compound & space group & theory & remark & result \\
\hline
YPt$_3$H & P6$_3$/mmc & GGA-PBEsol & - & unit-cell volume 143.1 Å³; number of atoms in the cell 10; volume per atom 14.31 Å³ \\
FrMnBr$_3$ & P6$_3$/mmc & r2SCAN+U+rVV10 & - & unit-cell volume 329.2 Å³; number of formula units Z 2 \\
C$_{12}$H$_{15}$N$_3$S & P$\bar{1}$ & r2SCAN+rVV10 & - & unit-cell volume (62 atoms) 565.4 Å³ \\
Sr$_2$ZrTiO$_6$ & P4/mmm & SevenNet-l3i5 (machine-learned potential) & - & unit-cell volume 135.2 Å³; number of formula units Z 1 \\
In5Ga3 & Pmmm & GGA-PBEsol & - & unit-cell volume 181.5 Å³; number of atoms in the cell 8 \\
Y$_3$Ni$_2$Be$_2$Si$_4$ & Immm & r²SCAN & - & unit-cell volume 356.0 Å³; number of formula units Z 2; volume per atom 16.18 Å³ \\
Sr2Cu2ZnO2Se2 & I4/mmm & r2SCAN+rVV10 & - & unit-cell volume 297.7 Å³; number of formula units Z 2 \\
Hf$_7$Au$_{10}$ & Cmce & r²SCAN & - & unit-cell volume (68 atoms) 1285 Å³ \\
UMn$_4$Al$_8$ & I4/mmm & GGA-PBEsol & doubtful & unit-cell volume 381.2 Å³; number of atoms in the cell 26 \\
Fe$_6$PtMn & P4/mmm & PET-OMat-S (machine-learned potential) & - & unit-cell volume (Z = 1) 96.42 Å³ \\
Ba$_2$F$_2$ICl & P4mm & GGA-PBEsol & - & unit-cell volume 158.2 Å³; number of formula units Z 1 \\
TiReSn2S8 & C2/m & HSEsol+SOC & - & unit-cell volume (24 atoms) 509.2 Å³; volume per atom 21.22 Å³ \\